First-principles data

We ran r²SCAN with HSE06 band edges on N vacancy in K-phase YSiO2N (C2/c) (site 8f at 0.1 0.34 0.12) (remark: further charges may be stable; By its imaginary polar vibration the perfect crystal would distort at 0 K, and these numbers are for the undistorted form) and found that its E(3+/1+) - E_VBM is 1.41 eV, its E_CBM - E(3+/1+) is 4.36 eV, its E(1+/1−) - E_VBM is 4.72 eV and its E_CBM - E(1+/1−) is 1.04 eV.
We ran DFT (r2SCAN) on La5Zn2Te (I4/mcm, no. 140) and found that its C11 is 70.8 GPa, its C12 is 22.0 GPa, its C13 is 26.5 GPa, its C33 is 67.4 GPa, its C44 is 18.2 GPa and its C66 is 13.3 GPa.
We ran r²SCAN with HSE06 band edges on the V_Li defect in Cs3LiTi7O16 (P1, no. 1) (remark: further charges may be stable) and found that its E(3+/0) - E_VBM is 0.76 eV, its E_CBM - E(3+/0) is 3.80 eV, its E(0/1−) - E_VBM is 1.01 eV and its E_CBM - E(0/1−) is 3.55 eV.
We ran r²SCAN+rVV10 on Ti2Se3S (Pm, no. 6) and found that its shear modulus is 25.4 GPa, its elastic modulus is 62.1 GPa, its ν is 0.22, its ρ_calc is 4.71 g cm⁻³, its bulk modulus under hydrostatic loading is 30.9 GPa and its A^U is 2.9.
We ran r²SCAN+rVV10 on Au(100) on top of CdO(100) (remark: this method failed a lab check: work of separation) and found that its work of separation per unit area is 1.27 J/m2.
We ran DFT-LDA on RbHS (P21/m) (-0.75% biaxial strain in the (010) plane) and found that its calculated band gap is 2.97 eV.
We ran DFT (r2SCAN) on Ba2ZnTeO6 (Fm-3m) and found that its B/G ratio is 2.21, its compressional wave velocity is 5.54 km/s, its transverse sound velocity is 2.94 km/s, its mean sound speed is 3.29 km/s, its T_Debye is 411 K and its minimum phonon thermal conductivity is 1.1 W m⁻¹ K⁻¹.
We ran r²SCAN+rVV10 on PtTe2 (platinum ditelluride) (P63mc, no. 186) and found that its Fermi-level DOS projected onto Pt 5d orbitals (per eV per Pt atom) is 0.24, its Fermi-level DOS projected onto Te 5s orbitals (per eV per Te atom) is 0.020 and its Fermi-level DOS projected onto Te 5p orbitals (per eV per Te atom) is 0.30.